compound & symmetry & case & method & remark & result \\
\hline
FePS & Pmn21, no. 31 & - & r2SCAN meta-GGA & - & ε_2 at 3 eV excluding the intraband (Drude) term 16; ε_2 at 5 eV excluding the intraband (Drude) term 14 \\
tungsten sulfide selenide (WSeS) & P-3m1, no. 164 & - & HSE06 + spin-orbit coupling & - & intrinsic thermopower at 600 K with a scattering rate proportional to the density of states -147 μV K⁻¹; intrinsic thermopower at 900 K with a scattering rate proportional to the density of states -156 μV K⁻¹ \\
Ba2ThIrO6 (barium thorium iridium oxide) & Fm-3m, no. 225 & - & r2SCAN meta-GGA & - & distance between the nearest iridium and oxygen atoms 2.00 Å; distance between the nearest thorium and oxygen atoms 2.27 Å; distance between the nearest barium and oxygen atoms 3.02 Å \\
intermetallic CaAuIn2 & Cmcm, no. 63 & (0 1 0) facet, 10.8 Å thick layer & HISS+SOC & doubtful: it includes the strain energy of another functional's geometry & surface energy 0.72 J m-2 \\